When Ca1 K2 Se4 Th1 (space group P2/m, No. 10) (at 300 K) is calculated with r2SCAN+rVV10, the median mean free path of heat-carrying phonons is 19 nm, the median heat-carrier speed is 1.7 km s⁻¹ and the median relaxation time of heat-carrying phonons is 12 ps.
We ran r²SCAN on O13 Sr5 Ti5 (space group P4/m, No. 83) and found that its compression modulus is 138 GPa.
We ran a dielectric-dependent hybrid with spin–orbit coupling on the β-Al0.5In0.5GaO3/β-Al1.5In0.5O3 interface, coherently strained to (010)-oriented β-Al0.5In0.5GaO3 and found that its E_c(β-Al1.5In0.5O3) - E_c(β-Al0.5In0.5GaO3) is 0.855 eV, its calculated bandgap of β-Al0.5In0.5GaO3 is 4.68 eV and its calculated bandgap of β-Al1.5In0.5O3 is 5.94 eV.
When Al1 Cu1 S4 Zn2 (space group I-4, No. 82) is calculated with r²SCAN, the calculated VBM–CBM gap is 2.18 eV.
We ran r2SCAN+rVV10 on As2 Ca4 O1 (space group I-42d, No. 122) and found that its E_f is -1.77 eV/atom.
When Mg on Cu's site in příbramite (CuSbSe2) (space group Pnma) (in the growth that favours it most) is calculated with r2SCAN+rVV10 with HSE06 band edges, the E_form (E_F at midgap) is 0.73 eV.
When the gallium–niobium complex (Ga(Sn)–Nb(Sn)) in rutile tin(IV) oxide is calculated with PBE0, the trap level E_t − E_v (1+/0) is 0.73 eV.
When Co1 In1 Sb1 (space group F-43m, No. 216) is calculated with SevenNet-0 (machine-learned potential), the longitudinal wave speed c_L in a polycrystal is 4.055 km s⁻¹, the transverse sound velocity v_t of the polycrystalline aggregate is 1.669 km s⁻¹ and the Debye temperature (elastic) is 207.1 K.
We ran r²SCAN on As4 Be1 Cd1 Si2 (space group I-4, No. 82) (at 300 K) and found that its a-axis κ_ph within one 100 nm crystallite is 6.7 W/m·K, its single-grain lattice thermal conductivity κ_l (b axis, 100 nm grain) is 6.7 W/m·K and its c-axis κ_ph within one 100 nm crystallite is 4.8 W/m·K.
We ran r²SCAN on PbSn(PO4)2 (space group P21/c) and found that its energy above hull (E_hull) is 0.0 meV/atom, its cohesion energy is 5.15 eV/atom, its mass density is 5.38 g cm⁻³ and its DFT+SOC formation energy is -2.149 eV/atom.
When NbV6Mo2 (space group C2/m) is calculated with r²SCAN, the 11 component of the elastic stiffness tensor in Voigt notation is 276 GPa, the 12 component of the elastic stiffness tensor in Voigt notation is 126 GPa, the 13 component of the elastic stiffness tensor in Voigt notation is 159 GPa, the 22 component of the elastic stiffness tensor in Voigt notation is 307 GPa, the 23 component of the elastic stiffness tensor in Voigt notation is 136 GPa and the 33 component of the elastic stiffness tensor in Voigt notation is 297 GPa.
When Hf1 Ni1 Si1 (space group Pnma, No. 62) is calculated with r²SCAN, the cell volume per atom is 14.4 Å³/atom.
When Cu1 Ga1 Ti4 Zn6 (space group P2/m, No. 10) (1 + 1 superlattice) is calculated with PET-OMat-S (machine-learned potential), the cell volume per atom is 15.1 Å³/atom.
We ran r²SCAN on Mg2 Tc1 (space group P4/nmm, No. 129) and found that its shear modulus μ is 54 GPa and its elastic modulus (E) is 130 GPa.
When the fluorine–titanium complex (F(O)–Ti(Mg)) in magnesium monoxide (space group Fm-3m, No. 225) is calculated with PBE0, the E_bind ((F(O)-Ti(Mg))^{3+} from F(O)^{1+} + Ti(Mg)^{2+}, positive = bound) is -1.21 eV, the E_bind ((F(O)-Ti(Mg))^{2+} from F(O)^{1+} + Ti(Mg)^{1+}, positive = bound) is -0.70 eV and the E_bind ((F(O)-Ti(Mg))^{1+} from F(O)^{1+} + Ti(Mg)^{0}, positive = bound) is 0.01 eV.
When a vacant boron site in B2 Ca1 O6 Si1 (space group R-3, No. 148) is calculated with r2SCAN with HSE06 band edges, the ZPL (e⁻ capture at q = -1) is 4.11 eV, the relaxation energy for electron capture in charge state -1 is 1.05 eV, the ⟨ħω⟩ (e⁻ capture, initial q = -1) is 76 meV, the lower bound to the Huang-Rhys S factor for electron capture at a centre in charge state -1 is 13.9, the classical barrier for electron capture by multiphonon emission at a center of charge -1 is 2.22 eV and the vertical emission energy for radiative electron capture by the -1 state is 3.06 eV.
When Fm-3m NdN(100) on R-3c Al2O3(11-23) is calculated with r2SCAN+rVV10 with HSE06 band edges (remark: 4f levels left out), the E_v(NdN) - E_v(Al2O3) is 3.08 eV and the E_c(NdN) - E_c(Al2O3) is -4.62 eV.
When neutral antisite palladium on the yttrium sublattice in Pd2 Sc1 Y1 (space group Fm-3m, No. 225) (32-atom cell, from the pure elements) is calculated with PET-OMat-S (machine-learned potential), the energy of formation is 0.73 eV.
When K2ZnAt4O12·2H2O (space group C2, No. 5) is calculated with r²SCAN, the energy above hull (E_hull) is 0.0 meV/atom, the mass density is 6.07 g cm⁻³ and the DFT+SOC formation energy is -0.798 eV/atom.
We ran HSE on C24H20N4O4 (space group P-1) and found that its calculated VBM–CBM gap is 3.12 eV.
We ran r²SCAN on C1 Cl14 Zr6 (space group Cmce, No. 64) and found that its r2SCAN band gap without spin-orbit coupling is 1.46 eV.
We ran r2SCAN and r2SCAN+rVV10 on N1 Sb1 Sr2 Zn1 (space group P21/m, No. 11) and found that its electronic dielectric constant is 8.14, its ionic permittivity is 8.56, its n is 2.85, its birefringence is 0.560, its below-bandgap Fresnel reflectance is 0.231 and its electronic part of the polarisability (α_el) is 20.7 Å³ per formula unit.
When Cl1 Na4 (space group R-3m, No. 166) is calculated with r²SCAN, the net spin moment is 0.00 μ_B/atom.
When a nitrogen substitutional on oxygen in K1 Mg1 O9 P3 (space group P-6c2, No. 188) (site 6k at 0.43 0.28 0.25) is calculated with r2SCAN with HSE06 band edges (remark: further charges may be stable), the ZPL (e⁻ capture at q = 0) is 4.50 eV, the relaxation energy for electron capture in charge state 0 is 1.19 eV, the ⟨ħω⟩ (e⁻ capture, initial q = 0) is 97 meV, the lower bound to the Huang-Rhys S factor for electron capture at a centre in charge state 0 is 12.2, the classical barrier for electron capture by multiphonon emission at a center of charge 0 is 2.32 eV and the vertical emission energy for radiative electron capture by the 0 state is 3.32 eV.